{"compound": "1T-TiS2", "space_group": "P-3m1", "method": "r²SCAN+D4", "cell volume V (Z = 1) [Å³]": 58.44}
{"compound": "VZn3Cu2", "space_group": "P4/mmm", "method": "PBEsol", "volume of the conventional unit cell [Å³]": 75.26, "number of formula units Z": 1}
{"compound": "ZrGe2O6", "space_group": "P-31m", "method": "r2SCAN", "unit cell volume (9 atoms) [Å³]": 94.05, "volume per atom [Å³]": 10.45}
{"compound": "Mg4HgO5", "space_group": "C2/m", "method": "AM05", "conventional cell volume [Å³]": 211.7, "number of formula units Z": 2, "volume per atom [Å³]": 10.58}